{"formula": "LiBF4", "sg": "C2221", "xc": "r²SCAN", "cell volume (24 atoms) [Å³]": 309.8}
{"formula": "Ta5Rh29Pt6", "sg": "P-6m2", "xc": "GGA-PBEsol", "volume of the conventional unit cell [Å³]": 564.8, "number of atoms in the cell": 40}
{"formula": "SrTiO3", "sg": "P4mm", "xc": "GGA-PBE", "unit-cell volume (Z = 1) [Å³]": 61.62}
{"formula": "H2TaNbO6", "sg": "R3", "xc": "PBE+D3(BJ)", "volume of the conventional unit cell (hexagonal axes) [Å³]": 313.3, "number of formula units Z": 3}
{"formula": "C12H14O2", "sg": "P-1", "xc": "r²SCAN+rVV10", "conventional cell volume [Å³]": 478.2, "number of atoms in the cell": 56}
{"formula": "PbSi2Ge3", "sg": "I-4m2", "xc": "SevenNet-l3i5 (machine-learned potential)", "unit cell volume (Z = 2) [Å³]": 303.7}
{"formula": "Sc2GeS", "sg": "R-3m", "xc": "r²SCAN", "cell volume (hexagonal axes, Z = 3) [Å³]": 234.5, "volume per atom [Å³]": 19.55}
{"formula": "IrGe", "sg": "Pnma", "xc": "SevenNet-0 (machine-learned potential)", "volume of the unit cell (8 atoms) [Å³]": 127.0}
{"formula": "RhGa6", "sg": "C2/c", "xc": "r²SCAN", "volume of the unit cell (Z = 4) [Å³]": 469.3}
{"formula": "Ga8P3As5", "sg": "P2", "xc": "CHGNet 0.3.0 (machine-learned potential)", "cell volume V [Å³]": 360.1, "number of formula units Z": 1, "volume per atom [Å³]": 22.51}
{"formula": "BaNb6O16", "sg": "Amm2", "xc": "r²SCANh", "cell volume [Å³]": 601.7, "number of formula units Z": 2}
{"formula": "In3AsSb2", "sg": "Imm2", "xc": "GGA-PBE", "conventional cell volume [Å³]": 409.3, "number of atoms in the cell": 12}
{"formula": "MgNi4O6", "sg": "Cmcm", "xc": "r²SCAN", "conventional cell volume (44 atoms) [Å³]": 400.0}
{"formula": "BaAgCuTiSe4", "sg": "I-4", "xc": "r²SCAN", "volume of the unit cell [Å³]": 417.1, "number of atoms in the cell": 16, "volume per atom [Å³]": 26.07}
{"formula": "Pd3Ag2As2", "sg": "C2/m", "xc": "r²SCAN", "unit cell volume (14 atoms) [Å³]": 237.6}
{"formula": "InPS4", "sg": "I-4", "xc": "r²SCAN+rVV10", "unit cell volume (Z = 2) [Å³]": 289.1}
{"formula": "Co2Cu2In2BiSb", "sg": "P1", "xc": "GGA-PBEsol", "cell volume (8 atoms) [Å³]": 134.9}
{"formula": "ScTaRuFe", "sg": "F-43m", "xc": "r²SCAN", "unit cell volume [Å³]": 242.5, "number of atoms in the cell": 16}
{"formula": "Sr7Cu16ZnO24", "sg": "P1", "xc": "r²SCAN+U", "unit cell volume [Å³]": 625.9, "number of atoms in the cell": 48}
{"formula": "FrAgS", "sg": "Cmcm", "xc": "PET-MAD-S 1.6+D3(BJ) (machine-learned potential)", "remark": "doubtful: it relaxed to a cell whose proportions differ from the given one's by over 8%", "unit cell volume [Å³]": 416.3, "number of atoms in the cell": 12, "volume per atom [Å³]": 34.69}
{"formula": "VNi9Sn2", "sg": "P4/mmm", "xc": "r²SCAN", "unit-cell volume (12 atoms) [Å³]": 143.6}
{"formula": "Co5Ir2", "sg": "C2/m", "xc": "r²SCAN", "volume of the unit cell [Å³]": 170.2, "number of atoms in the cell": 14}
{"formula": "Cd3MnTe2Se2", "sg": "C2", "xc": "r²SCAN", "unit cell volume [Å³]": 495.2, "number of formula units Z": 2}
{"formula": "Rh3Ni2Pt2", "sg": "Cmcm", "xc": "GGA-PBEsol", "unit cell volume [Å³]": 369.0, "number of formula units Z": 4, "volume per atom [Å³]": 13.18}
{"formula": "Pd2HgZn", "sg": "I4/mmm", "xc": "GGA-PBEsol", "unit cell volume (8 atoms) [Å³]": 123.6}
{"formula": "NbSn3S5Se3", "sg": "Cm", "xc": "PET-MAD-S 1.6 (machine-learned potential)", "cell volume [Å³]": 598.9, "number of atoms in the cell": 24}
{"formula": "Ba2YInSe5", "sg": "Cmc21", "xc": "GGA-PBEsol", "unit cell volume [Å³]": 1041, "number of atoms in the cell": 36, "volume per atom [Å³]": 28.91}
{"formula": "MgCdSSe", "sg": "R3m", "xc": "r²SCAN+SOC", "unit-cell volume (hexagonal axes) [Å³]": 617.3, "number of formula units Z": 6}
{"formula": "Ba2TiSnO6", "sg": "P4/mmm", "xc": "GGA-PBE", "unit cell volume (Z = 1) [Å³]": 138.2}
{"formula": "inverse perovskite Ti3InN", "xc": "MACE-MPA-0 (machine-learned potential)", "cell volume [Å³]": 74.65, "number of formula units Z": 1}
{"formula": "In2GaAlS6", "sg": "Cm", "xc": "GGA-PBEsol", "cell volume V [Å³]": 414.0, "number of formula units Z": 2}
{"formula": "Ag2Zn2F7", "sg": "Fd-3m", "xc": "r²SCAN", "cell volume V (Z = 8) [Å³]": 1117}